DFT results

When CrNiRh intermetallic in Cmcm, no. 63 is calculated with DFT-r2SCAN, the conventional cell volume (Z = 4) is 153.7 Å³.

When Y4Hf2TiSnO14 in C2/m, no. 12 is calculated with MACE-MPA-0 (machine-learned potential), the conventional cell volume (Z = 2) is 567.7 Å³ and the volume per atom is 12.90 Å³.

When the actinium nickel cobalt oxide Ac2NiCoO6 in R-3, no. 148 is calculated with r2SCAN+U, the conventional cell volume (hexagonal axes, Z = 3) is 359.4 Å³.

We ran DFT-r2SCAN on ReBe2 in P63/mmc and found that its conventional cell volume is 116.9 Å³ and its number of atoms in the cell is 12.

We ran Tersoff (force field) on Si in C2/m and found that its conventional cell volume (16 atoms) is 335.8 Å³.

When the tantalum niobium oxide TaNbO4 in C2/m, no. 12 is calculated with DFT-r2SCAN, the conventional cell volume is 277.9 Å³, the number of formula units Z is 4 and the volume per atom is 11.58 Å³.

When niobium dioxyfluoride (NbO2F) in Pc, no. 7 is calculated with DFT-r2SCAN, the conventional cell volume (Z = 2) is 118.9 Å³.

We ran MACE-MPA-0 (machine-learned potential) on MnP-type palladium monosilicide in Pnma, no. 62 and found that its conventional cell volume (8 atoms) is 117.7 Å³.

When Sc3Ta2N3O4 in I-4m2 is calculated with DFT-r2SCAN, the conventional cell volume (24 atoms) is 296.5 Å³ and the volume per atom is 12.35 Å³.

When Cd4RhCu intermetallic in I422, no. 97 is calculated with DFT-PBEsol, the conventional cell volume (12 atoms) is 219.9 Å³ and the volume per atom is 18.33 Å³.

We ran DFT-HSE06 on the calcium silver tin sulfide CaAg2SnS4 in I-42m, no. 121 and found that its conventional cell volume (16 atoms) is 415.5 Å³.

When cadmium metaarsenate (CdAs2O6) in P-31m, no. 162 is calculated with DFT-PBEsol, the conventional cell volume (9 atoms) is 101.6 Å³.

When ScPtCuIn in F-43m is calculated with SCAN, the conventional cell volume is 265.1 Å³, the number of formula units Z is 4 and the volume per atom is 16.57 Å³.

When rutile GeO2 in P42/mnm is calculated with revTPSS, the conventional cell volume is 56.05 Å³ and the number of formula units Z is 2.

We ran DFT-PBEsol on Mg7S2Se2Te3 in C2/m and found that its conventional cell volume is 609.1 Å³, its number of formula units Z is 2 and its volume per atom is 21.75 Å³.

We ran DFT-HSE06 on lutetium tantalate (LuTaO4) in P2/c, no. 13 and found that its conventional cell volume is 148.5 Å³, its number of atoms in the cell is 12 and its volume per atom is 12.38 Å³.

When the cesium calcium phosphide CsCaP in P4/nmm, no. 129 is calculated with MACE-MPA-0 (machine-learned potential), the conventional cell volume is 203.9 Å³ and the number of atoms in the cell is 6.

When the scandium yttrium nitride Sc5YN6 in C2/m, no. 12 is calculated with DFT-PBEsol, the conventional cell volume (Z = 2) is 280.3 Å³.

When tantalum phosphide (TaP) in Fdd2, no. 43 is calculated with DFT-PBEsol, the conventional cell volume (16 atoms) is 247.3 Å³.

We ran DFT-r2SCAN on the strontium zinc silicide Sr2Zn2Si in C2/m, no. 12 and found that its conventional cell volume (20 atoms) is 532.8 Å³.

We ran DFT-r2SCAN on Sc2O2Se in I4/mmm, no. 139 and found that its conventional cell volume is 147.6 Å³, its number of atoms in the cell is 10 and its volume per atom is 14.76 Å³.

We ran DFT-r2SCAN on Cu2ZnSi2 in C2/m and found that its conventional cell volume is 145.7 Å³ and its number of formula units Z is 2.

We ran r2SCAN+rVV10 on the lanthanum cobalt gallium antimonide La2CoGaSb in P4/mmm, no. 123 and found that its conventional cell volume is 126.0 Å³ and its number of formula units Z is 1.

We ran DFT-PBEsol on ScYN2 in P2/m and found that its conventional cell volume (12 atoms) is 153.2 Å³ and its volume per atom is 12.77 Å³.